Calculated properties

1. Ti3Na2O7 (100) (P2_1/m, monoclinic): r2SCAN (remark: may be polar) γ_surf 1.5 J m-2
2. La5Hg2 (C2/c), (111) surface: r2SCAN γ_surf 0.8 J m-2
3. AcOBr (100) (P4/nmm, tetragonal), d_slab = 4.3 Å: r²SCAN+D3(BJ)-ATM γ_surf 0.6 J m-2
4. TlTh3C2 (10-10) (P6_3/mmc, hexagonal): PBEsol (remark: perhaps lowered by a distortion) γ_surf 1.1 J m-2
5. Ga2ZrMg (311) (P4/mmm, tetragonal): r2SCAN γ_surf 1.3 J m-2
6. CuS2 (101) (Pnnm, orthorhombic), terminated by S over Cu: r2SCAN γ_surf 0.3 J m-2
7. Be2GeSiP4 (I-42m), (001) surface: r²SCAN+rVV10 γ_surf 1.4 J m-2
8. BiCaBaF7 (12-1) (P2_1/c, monoclinic): r²SCAN+rVV10 (remark: perhaps lowered by a distortion) γ_surf 0.5 J m-2
9. NiLaLi (102) (Pnma, orthorhombic), non-spin-polarized: r2SCAN γ_surf 0.8 J m-2
10. Al3ZnPt4 (100) (I4/mmm, tetragonal), d_slab = 10.0 Å: PET-MAD-S 1.6 (machine-learned potential) γ_surf 1.5 J m-2
11. Nb2Si (I4/mcm), (100) surface, 6.1 Å film: PET-MAD-S 1.6 (machine-learned potential) γ_surf 3.2 J m-2
12. SnMgCs2Cl6 (331) (Fm-3m, cubic): r2SCAN γ_surf 0.2 J m-2
13. C10H18Cu2N4O10 (P-1), (010) surface, ending in half a plane of H over O, 2 H, half a plane of H and NO: r²SCAN+rVV10 γ_surf 0.3 J m-2
14. CuHfSi (013) (Pnma, orthorhombic): r2SCAN γ_surf 2.1 J m-2
15. C15 Co2Sc (100), terminated by half a layer of Co over Sc: r2SCAN γ_surf 2.1 J m-2
16. Al3Tc3Hf2Sc4 (10-10) (P-3m1, trigonal): r2SCAN γ_surf 2.0 J m-2